crystal; symmetry; theory; result
ZrIrCu2; I4/mmm; r²SCAN; "field gradient Vzz (Zr) 4.86 ×10²¹ V/m²; field gradient's asymmetry (Zr) 0.00; quadrupole coupling size (Zr) 20.7 MHz; highest NQR line (Zr) 6.20 MHz; field gradient Vzz (Cu) -1.96 ×10²¹ V/m²; field gradient's asymmetry (Cu) 0.00"
BaAgZnSn₂; #119; r²SCAN; "field gradient Vzz (Ba) 2.48 ×10²¹ V/m²; field gradient's asymmetry (Ba) 0.00; quadrupole coupling size (Ba) 14.2 MHz; highest NQR line (Ba) 7.09 MHz; field gradient Vzz (Ag) -3.99 ×10²¹ V/m²; field gradient's asymmetry (Ag) 0.00"
SrAu₂Zn₃; #191; r²SCAN; "field gradient Vzz (Sr) 7.09 ×10²¹ V/m²; field gradient's asymmetry (Sr) 0.00; quadrupole coupling size (Sr) 52.3 MHz; highest NQR line (Sr) 8.72 MHz; field gradient Vzz (Zn) 5.99 ×10²¹ V/m²; field gradient's asymmetry (Zn) 0.61"
CaAgBi; #62; r2SCAN+rVV10; "field gradient Vzz (Bi) 38.7 ×10²¹ V/m²; field gradient's asymmetry (Bi) 0.45; quadrupole coupling size (Bi) 395 MHz; highest NQR line (Bi) 64.8 MHz"
ScRh₂Sn; #139; r²SCAN; "field gradient Vzz (Sn) -1.14 ×10²¹ V/m²; field gradient's asymmetry (Sn) 0.00"
LaAuIn₂; #63; r²SCAN; "field gradient Vzz (La) 6.43 ×10²¹ V/m²; field gradient's asymmetry (La) 0.25; quadrupole coupling size (La) 32.0 MHz; highest NQR line (La) 6.82 MHz; field gradient Vzz (In) 4.86 ×10²¹ V/m²; field gradient's asymmetry (In) 0.16"
Mg₂Rh₃O₈; #12; r²SCAN; "field gradient Vzz (Mg) 1.02 ×10²¹ V/m²; field gradient's asymmetry (Mg) 0.74; quadrupole coupling size (Mg) 4.91 MHz; highest NQR line (Mg) 1.36 MHz"
Pb₂PdCl₆; #14; r2SCAN+rVV10; "field gradient Vzz (Pb) 9.44 ×10²¹ V/m²; field gradient's asymmetry (Pb) 0.55"
YSiBO₅; #152; r²SCAN; "field gradient Vzz (Y) -15.9 ×10²¹ V/m²; field gradient's asymmetry (Y) 0.35; field gradient Vzz (Si) -4.00 ×10²¹ V/m²; field gradient's asymmetry (Si) 0.90; field gradient Vzz (B) 0.69 ×10²¹ V/m²; field gradient's asymmetry (B) 0.64"
Cs₅P₂Br₂; #64; r2SCAN+rVV10; "field gradient Vzz (P) -8.68 ×10²¹ V/m²; field gradient's asymmetry (P) 0.19; field gradient Vzz (Br) 1.04 ×10²¹ V/m²; field gradient's asymmetry (Br) 0.09; quadrupole coupling size (Br) 7.74 MHz; highest NQR line (Br) 3.88 MHz"
Mn₃FeRh₁₂; #123; r²SCAN; "field gradient Vzz (Fe) -1.04 ×10²¹ V/m²; field gradient's asymmetry (Fe) 0.00"
Ba2Pt6SiSb; C2/m; r²SCAN; "field gradient Vzz (Sb) 5.97 ×10²¹ V/m²; field gradient's asymmetry (Sb) 0.31; quadrupole coupling size (Sb) 78.3 MHz; highest NQR line (Sb) 23.1 MHz"
Hf₈Al; #139; r²SCAN; "field gradient Vzz (Al) -0.55 ×10²¹ V/m²; field gradient's asymmetry (Al) 0.00; quadrupole coupling size (Al) 1.95 MHz; highest NQR line (Al) 0.586 MHz"
Hf₄GaSnN₂; #187; r²SCAN; "field gradient Vzz (N) -0.21 ×10²¹ V/m²; field gradient's asymmetry (N) 0.00; quadrupole coupling size (N) 0.102 MHz; highest NQR line (N) 0.077 MHz"
Ca₅Ag₂Ga; #140; r²SCAN; "field gradient Vzz (Ag) -5.84 ×10²¹ V/m²; field gradient's asymmetry (Ag) 0.13; field gradient Vzz (Ga) 1.58 ×10²¹ V/m²; field gradient's asymmetry (Ga) 0.00; quadrupole coupling size (Ga) 6.53 MHz; highest NQR line (Ga) 3.26 MHz"
CdMn3I8; R-3m; r2SCAN+U+rVV10; "field gradient Vzz (Cd) 0.096 ×10²¹ V/m²; field gradient Vzz (Mn) -0.20 ×10²¹ V/m²; field gradient's asymmetry (Mn) 0.09; quadrupole coupling size (Mn) 1.62 MHz; highest NQR line (Mn) 0.484 MHz"
Tl2CdBr3F; Immm; r2SCAN+rVV10; "field gradient Vzz (Tl) -3.12 ×10²¹ V/m²; field gradient's asymmetry (Tl) 0.08; field gradient Vzz (Cd) -8.93 ×10²¹ V/m²; field gradient's asymmetry (Cd) 0.09; field gradient Vzz (F) 11.1 ×10²¹ V/m²; field gradient's asymmetry (F) 0.04"
La₈MgCo₂; #12; r²SCAN; "field gradient Vzz (Mg) -1.79 ×10²¹ V/m²; field gradient's asymmetry (Mg) 0.70; quadrupole coupling size (Mg) 8.59 MHz; highest NQR line (Mg) 2.39 MHz; field gradient Vzz (Co) -6.20 ×10²¹ V/m²; field gradient's asymmetry (Co) 0.61"
Lu₄Ir₇Ge₆; #229; r²SCAN; "field gradient Vzz (Lu) 38.2 ×10²¹ V/m²; field gradient's asymmetry (Lu) 0.00; quadrupole coupling size (Lu) 3226 MHz; highest NQR line (Lu) 691 MHz; field gradient's asymmetry (Ge) 0.00"
VMnFe₆; #200; r²SCAN; "field gradient Vzz (V) 0.00 ×10²¹ V/m²; field gradient Vzz (Mn) 0.00 ×10²¹ V/m²; field gradient Vzz (Fe) -4.28 ×10²¹ V/m²; field gradient's asymmetry (Fe) 0.69"
MnTaNbO₆; #18; r2SCAN+U; "field gradient Vzz (Ta) 14.9 ×10²¹ V/m²; field gradient's asymmetry (Ta) 0.38; quadrupole coupling size (Ta) 1140 MHz; highest NQR line (Ta) 241 MHz; field gradient Vzz (Nb) 6.61 ×10²¹ V/m²; field gradient's asymmetry (Nb) 0.35"
KNa4CuO2Se; P4/mmm; r²SCAN; "field gradient Vzz (K) -2.32 ×10²¹ V/m²; field gradient's asymmetry (K) 0.00; quadrupole coupling size (K) 3.39 MHz; highest NQR line (K) 1.69 MHz; field gradient Vzz (Na) -2.77 ×10²¹ V/m²; field gradient's asymmetry (Na) 0.11"
Li₂TaVSe₄; #187; r²SCAN; "field gradient Vzz (Li) -0.04 ×10²¹ V/m²; field gradient Vzz (Ta) -7.78 ×10²¹ V/m²; field gradient's asymmetry (Ta) 0.01; quadrupole coupling size (Ta) 596 MHz; highest NQR line (Ta) 128 MHz; field gradient Vzz (V) 3.14 ×10²¹ V/m²"
Ba₃AuGa; #69; r²SCAN; "field gradient Vzz (Ga) -5.06 ×10²¹ V/m²; field gradient's asymmetry (Ga) 0.40; quadrupole coupling size (Ga) 20.9 MHz; highest NQR line (Ga) 10.7 MHz"
PaTcH5; Immm; r²SCAN; "field gradient Vzz (Tc) 19.4 ×10²¹ V/m²; field gradient's asymmetry (Tc) 0.19; quadrupole coupling size (Tc) 60.4 MHz; highest NQR line (Tc) 10.0 MHz"
NiIn₄; #229; r²SCAN; "field gradient Vzz (Ni) 0.00 ×10²¹ V/m²; field gradient Vzz (In) -15.9 ×10²¹ V/m²; field gradient's asymmetry (In) 0.00; quadrupole coupling size (In) 296 MHz; highest NQR line (In) 49.4 MHz"
Rb₂NiS₂; #71; r2SCAN+rVV10; "field gradient Vzz (Rb) 6.34 ×10²¹ V/m²; field gradient's asymmetry (Rb) 0.39; quadrupole coupling size (Rb) 20.5 MHz; highest NQR line (Rb) 10.5 MHz; field gradient Vzz (Ni) -13.3 ×10²¹ V/m²; field gradient's asymmetry (Ni) 0.01"
HfVMn4; R3m; r²SCAN; "field gradient Vzz (Hf) -5.45 ×10²¹ V/m²; field gradient's asymmetry (Hf) 0.00; quadrupole coupling size (Hf) 444 MHz; highest NQR line (Hf) 95.2 MHz; field gradient Vzz (V) -0.35 ×10²¹ V/m²; field gradient's asymmetry (V) 0.00"
C₁₂H₁₆Cl₅N₂Sb; #2; r2SCAN+rVV10; "field gradient Vzz (Sb) -4.85 ×10²¹ V/m²; field gradient's asymmetry (Sb) 0.12; quadrupole coupling size (Sb) 63.7 MHz; highest NQR line (Sb) 19.1 MHz"
ScRh₂Sn₂; #59; r²SCAN; "field gradient Vzz (Sc) 2.95 ×10²¹ V/m²; field gradient's asymmetry (Sc) 0.92; quadrupole coupling size (Sc) 15.7 MHz; highest NQR line (Sc) 3.06 MHz"
Ca₆PuO₈; #225; r2SCAN+U; "field gradient Vzz (Ca) 1.20 ×10²¹ V/m²; field gradient's asymmetry (Ca) 0.65; quadrupole coupling size (Ca) 1.19 MHz; highest NQR line (Ca) 0.243 MHz; field gradient Vzz (Pu) 0.00 ×10²¹ V/m²"
Ni₆ZnGe; #187; r²SCAN; "field gradient Vzz (Zn) -0.40 ×10²¹ V/m²; field gradient's asymmetry (Zn) 0.34; quadrupole coupling size (Zn) 1.19 MHz; highest NQR line (Zn) 0.351 MHz; field gradient Vzz (Ge) -1.65 ×10²¹ V/m²; field gradient's asymmetry (Ge) 0.42"